Simulation summary

crystal, symmetry, method, Sc orbital magnetic moment (spin quantization axis along a) [μ_B], Co orbital magnetic moment (spin quantization axis along a) [μ_B]
Co2ScSb, "Fm-3m, #225", r²SCAN+SOC, -0.004, 0.041